Calculated properties

BiOS in P4/nmm, tetragonal | r²SCAN+rVV10 | cell volume (Z = 2): 112.7 Å³